Calculated properties

| formula | symmetry | method | result |
|---|---|---|---|
| cubic Pb4Ag3F12 | Im-3 | r²SCAN | energy above the ground-state hull 86 meV atom⁻¹; cohesive energy (E_coh) 3.59 eV atom⁻¹; D(EF) 0.65 per eV per atom; Sommerfeld parameter γ from the bare DOS at EF 28.9 mJ/(mol K²); ρ_calc 6.25 g/cm³; formation enthalpy with spin-orbit coupling -1.910 eV atom⁻¹ |
| orthorhombic RuNbB | Pmma | r²SCAN | energy above the ground-state hull 9 meV atom⁻¹; cohesive energy (E_coh) 6.93 eV atom⁻¹; D(EF) 0.52 per eV per atom; Sommerfeld parameter γ from the bare DOS at EF 3.69 mJ/(mol K²); ρ_calc 9.32 g/cm³ |
| monoclinic IrCs5O6 | C2/m | r²SCAN | energy above the ground-state hull 17 meV atom⁻¹; cohesive energy (E_coh) 3.57 eV atom⁻¹; D(EF) 0.45 per eV per atom; Sommerfeld parameter γ from the bare DOS at EF 12.7 mJ/(mol K²); ρ_calc 6.00 g/cm³; formation enthalpy with spin-orbit coupling -1.285 eV atom⁻¹ |
| orthorhombic AgCu4Pd | Cmmm | r²SCAN | energy above the ground-state hull 58 meV atom⁻¹; cohesive energy (E_coh) 3.77 eV atom⁻¹; D(EF) 0.28 per eV per atom; Sommerfeld parameter γ from the bare DOS at EF 3.90 mJ/(mol K²); ρ_calc 9.97 g/cm³ |